First-principles data

NaCa2ReO6 (P21/c)
functional: r2SCAN
conventional cell volume: 248.6 Å³
number of formula units Z: 2

ordered In0.5Ga0.5S0.25Te0.75 (P3m1)
functional: PET-OMAD-S+D3(BJ) (machine-learned potential)
unit cell volume (8 atoms): 226.1 Å³

Sn2Si2CGe3 (Amm2)
functional: GFN1-xTB (tight binding)
volume of the conventional unit cell (16 atoms): 345.6 Å³
volume per atom: 21.60 Å³

Fe4GaNi2Sn (P-4m2)
functional: PBEsol
unit-cell volume: 97.57 Å³
number of atoms in the cell: 8
volume per atom: 12.20 Å³

Cu4Fr3Rb (Pmmm)
functional: r2SCAN0
volume of the conventional unit cell: 338.0 Å³
number of formula units Z: 1

CuAu-ordered AlGaN2
functional: PBE+D3(BJ)
unit cell volume: 44.88 Å³
number of formula units Z: 1

Ir2Nb (C2/m)
functional: MACE-MPA-0 (machine-learned potential)
unit cell volume (12 atoms): 186.0 Å³

hexagonal diamond Si (P63/mmc)
functional: r2SCAN
unit cell volume (4 atoms): 80.68 Å³

AlAs2In (P3m1)
functional: PBEsol
conventional cell volume: 101.8 Å³
number of formula units Z: 1

Ta6V3Fe3C2 (Imm2)
functional: r2SCAN
unit cell volume (Z = 4): 768.9 Å³
volume per atom: 13.73 Å³

B20 NiSi
functional: MACE-MPA-0 (machine-learned potential)
volume of the unit cell: 89.62 Å³
number of formula units Z: 4

SnGeO4 (Cmmm)
functional: r2SCAN
unit cell volume: 128.6 Å³
number of formula units Z: 2